Calculated properties

Task: estimate the r²SCAN result for Mg2AuBi intermetallic in P4/mmm (remark: metallic, and in good metals electrons carry most of the heat).
Answer: B/G ratio 5.06, longitudinal acoustic velocity 2.99 km s⁻¹, shear-wave speed cs 1.18 km s⁻¹, average sound velocity 1.34 km s⁻¹, Debye temperature (ΘD) 142 K and minimum lattice thermal conductivity 0.38 W/(m·K)

Q: What does r²SCAN give for Pd21Ge8 (palladium germanide) in I41/a (remark: metallic, and in good metals electrons carry most of the heat)?
A: The B/G ratio is 5.06, the longitudinal acoustic velocity is 4.45 km s⁻¹, the shear-wave speed cs is 1.76 km s⁻¹, the average sound velocity is 2.00 km s⁻¹, the Debye temperature (ΘD) is 241 K and the minimum lattice thermal conductivity is 0.73 W/(m·K).

Task: estimate the r²SCAN result for Pr2NiGa12 intermetallic in P4/nbm (remark: metallic, and in good metals electrons carry most of the heat).
Answer: B/G ratio 1.50, longitudinal acoustic velocity 4.62 km s⁻¹, shear-wave speed cs 2.74 km s⁻¹, average sound velocity 3.04 km s⁻¹, Debye temperature (ΘD) 341 K and minimum lattice thermal conductivity 0.80 W/(m·K)

Q: What does r²SCAN give for CuCoZrS4 in Imma?
A: The B/G ratio is 2.49, the longitudinal acoustic velocity is 5.76 km s⁻¹, the shear-wave speed cs is 2.94 km s⁻¹, the average sound velocity is 3.30 km s⁻¹, the Debye temperature (ΘD) is 375 K and the minimum lattice thermal conductivity is 0.95 W/(m·K).

Task: estimate the r2SCAN+rVV10 result for C14H10Cl4 in P21.
Answer: B/G ratio 2.52, longitudinal acoustic velocity 3.14 km s⁻¹, shear-wave speed cs 1.60 km s⁻¹, average sound velocity 1.79 km s⁻¹, Debye temperature (ΘD) 236 K and minimum lattice thermal conductivity 0.69 W/(m·K)

Task: estimate the r²SCAN result for Co3Ir intermetallic in Cmmm (remark: metallic, and in good metals electrons carry most of the heat).
Answer: B/G ratio 1.92, longitudinal acoustic velocity 5.34 km s⁻¹, shear-wave speed cs 2.96 km s⁻¹, average sound velocity 3.30 km s⁻¹, Debye temperature (ΘD) 428 K and minimum lattice thermal conductivity 1.2 W/(m·K)

Q: What does r²SCAN give for Ta2Cr3Al intermetallic in R-3m (remark: metallic, and in good metals electrons carry most of the heat)?
A: The B/G ratio is 2.21, the longitudinal acoustic velocity is 5.83 km s⁻¹, the shear-wave speed cs is 3.10 km s⁻¹, the average sound velocity is 3.46 km s⁻¹, the Debye temperature (ΘD) is 428 K and the minimum lattice thermal conductivity is 1.2 W/(m·K).

Task: estimate the r2SCAN+rVV10 result for La3Y3ScSe8 (lanthanum yttrium scandium selenide) in R-3m (remark: metallic, and in good metals electrons carry most of the heat).
Answer: B/G ratio 1.84, longitudinal acoustic velocity 4.67 km s⁻¹, shear-wave speed cs 2.62 km s⁻¹, average sound velocity 2.92 km s⁻¹, Debye temperature (ΘD) 290 K and minimum lattice thermal conductivity 0.62 W/(m·K)

Task: estimate the r²SCAN result for Bi2Ir2O7 pyrochlore (remark: metallic, and in good metals electrons carry most of the heat).
Answer: B/G ratio 2.30, longitudinal acoustic velocity 5.42 km s⁻¹, shear-wave speed cs 2.84 km s⁻¹, average sound velocity 3.18 km s⁻¹, Debye temperature (ΘD) 407 K and minimum lattice thermal conductivity 1.1 W/(m·K)

Q: What does r²SCAN give for Ba2CuRuO6 in I4/mmm (remark: metallic, and in good metals electrons carry most of the heat)?
A: The B/G ratio is 2.10, the longitudinal acoustic velocity is 5.53 km s⁻¹, the shear-wave speed cs is 2.98 km s⁻¹, the average sound velocity is 3.33 km s⁻¹, the Debye temperature (ΘD) is 420 K and the minimum lattice thermal conductivity is 1.1 W/(m·K).

Task: estimate the r²SCAN result for Ca2MgPt2In3 in Cm (remark: metallic, and in good metals electrons carry most of the heat).
Answer: B/G ratio 2.72, longitudinal acoustic velocity 3.64 km s⁻¹, shear-wave speed cs 1.81 km s⁻¹, average sound velocity 2.03 km s⁻¹, Debye temperature (ΘD) 214 K and minimum lattice thermal conductivity 0.51 W/(m·K)

Q: What does r²SCAN give for TaCoGa5 intermetallic in P4/mmm (remark: metallic, and in good metals electrons carry most of the heat)?
A: The B/G ratio is 2.60, the longitudinal acoustic velocity is 4.74 km s⁻¹, the shear-wave speed cs is 2.39 km s⁻¹, the average sound velocity is 2.68 km s⁻¹, the Debye temperature (ΘD) is 323 K and the minimum lattice thermal conductivity is 0.87 W/(m·K).

Q: What does r2SCAN+U give for La7Mo7O30 in R-3?
A: The B/G ratio is 2.07, the longitudinal acoustic velocity is 5.57 km s⁻¹, the shear-wave speed cs is 3.02 km s⁻¹, the average sound velocity is 3.37 km s⁻¹, the Debye temperature (ΘD) is 425 K and the minimum lattice thermal conductivity is 1.2 W/(m·K).

Q: What does r²SCAN give for NbFeGa intermetallic in P-62m (remark: metallic, and in good metals electrons carry most of the heat)?
A: The B/G ratio is 1.79, the longitudinal acoustic velocity is 5.54 km s⁻¹, the shear-wave speed cs is 3.14 km s⁻¹, the average sound velocity is 3.49 km s⁻¹, the Debye temperature (ΘD) is 426 K and the minimum lattice thermal conductivity is 1.1 W/(m·K).

Q: What does r2SCAN+rVV10 give for AgBiO2 (silver bismuth oxide) in P21/m?
A: The B/G ratio is 2.93, the longitudinal acoustic velocity is 2.79 km s⁻¹, the shear-wave speed cs is 1.35 km s⁻¹, the average sound velocity is 1.52 km s⁻¹, the Debye temperature (ΘD) is 176 K and the minimum lattice thermal conductivity is 0.47 W/(m·K).

Q: What does r2SCAN+rVV10 give for Ca4YSe5 (calcium yttrium selenide) in I4/mmm (remark: metallic, and in good metals electrons carry most of the heat)?
A: The B/G ratio is 1.49, the longitudinal acoustic velocity is 5.17 km s⁻¹, the shear-wave speed cs is 3.08 km s⁻¹, the average sound velocity is 3.41 km s⁻¹, the Debye temperature (ΘD) is 346 K and the minimum lattice thermal conductivity is 0.73 W/(m·K).